With r2SCAN, we obtain for tetragonal B$_{2}$NAs (No. 115) (uniaxially strained by +3% along [110]) a ΔE vs. the undeformed cell of 9.516 meV atom⁻¹ and a uniaxial stress (tension positive) of 10.87 GPa. With PBEsol, we obtain for NaN3 (R-3m) (+1% uniaxial strain along [0001]) a m$_{e}$* of 1.48 m_e. Calculations on rhombohedral GaBP$_{2}$ (No. 160) with PET-MAD-S 1.6+D3(BJ) (machine-learned potential) yield a lowest zone-center optical phonon frequency (negative if imaginary) of 132.7 1/cm. With EAM (force field), we obtain for trigonal Ag$_{2}$CuAl intermetallic (No. 156) a bulk modulus B of 106 GPa. Calculations on monoclinic IrNiSi$_{4}$ (iridium nickel silicide) (No. 12) with PBE yield a formation energy of -0.46 eV/atom. Calculations on Na2MnH2O (R3m) with r2SCAN yield a magnetic moment per atom of 0.00 μB per atom. Calculations on orthorhombic Sr$_{2}$Pr$_{5}$Pt$_{7}$ intermetallic (No. 62) with r2SCAN+rVV10 (remark: 4f moments left out) yield a magnetic moment per atom of 0.00 μB per atom. With r2SCAN, we obtain for cubic Ba$_{2}$NiReO$_{6}$ (barium nickel rhenium oxide) (No. 225) a volumetric mass density of 7.85 g/cm3, an E$_{hull}$ (compound itself excluded from the hull) of 31 meV atom⁻¹, an E$_{coh}$ per atom of 5.64 eV/atom and a DOS at the Fermi level of 0.50 per eV per atom.